{"compound": "tetragonal MgIrLi2", "space_group": "P4/mmm", "method": "DFT-r2SCAN", "V/N [A^3/atom]": 14.8}
{"compound": "Co(CO3)F", "space_group": "C2/c", "method": "r2SCAN+U+rVV10", "largest atomic magnetic moment [Bohr magnetons]": 3.00, "volume magnetization μ0M [T]": 0.00, "ferromagnetic stabilization energy relative to the lowest competing magnetic order [meV per magnetic atom]": -80}
{"compound": "Y2Ni4RuGe3", "space_group": "P-4m2", "method": "DFT-r2SCAN", "theoretical E_gap [eV]": 0.00}
{"compound": "orthorhombic HgBeS2", "space_group": "Pna2_1", "system": "lanthanum-on-mercury substitution, under the most favorable growth conditions for the defect", "method": "r2SCAN with HSE06 band edges", "remark": "further charges may be stable", "energy of defect formation with the Fermi level at the gap centre [eV]": 1.30}
{"compound": "tetragonal Pt4AgAu4", "space_group": "I4/mmm", "method": "DFT-r2SCAN", "N(EF) including spin-orbit coupling [per eV per atom]": 0.60}
{"compound": "SiS2", "space_group": "P42/nmc", "system": "on the lattice of GeS2", "method": "B3PW91", "theoretical direct band gap [eV]": 3.214}
{"compound": "tetragonal AlPS4", "space_group": "I-4", "method": "DFT-r2SCAN", "B0 [GPa]": 27}
{"compound": "tetragonal BeCu2GeSe4", "space_group": "I-42m", "method": "SOGGA", "DOS near EF (about ±0.4 eV) [states/eV per atom]": 0.167}
{"compound": "rhombohedral Mg4NiRh3", "space_group": "R-3m", "method": "DFT-r2SCAN", "V/N [A^3/atom]": 14.5}
{"compound": "tetragonal NbNi2Zn", "space_group": "P4/mmm", "method": "DFT-r2SCAN", "modulus of rigidity [GPa]": 74.1, "Young's modulus (Y) [GPa]": 196, "Poisson ratio": 0.32, "mass density [g/cc]": 8.94, "bulk modulus under hydrostatic loading [GPa]": 187, "universal anisotropy index A^U": 1.1}
{"compound": "tetragonal Ti4MoMn5", "space_group": "P4/mmm", "method": "DFT-r2SCAN", "modulus of rigidity [GPa]": 83.7, "Young's modulus (Y) [GPa]": 212, "Poisson ratio": 0.27, "mass density [g/cc]": 6.99, "bulk modulus under hydrostatic loading [GPa]": 151, "universal anisotropy index A^U": 0.38}
{"compound": "MgH2(101) on a La2Si2O7(001) substrate", "method": "r2SCAN+rVV10 with HSE06 band edges", "VBO (film − the substrate) [eV]": 1.55, "CBO (film − the substrate) [eV]": -0.514}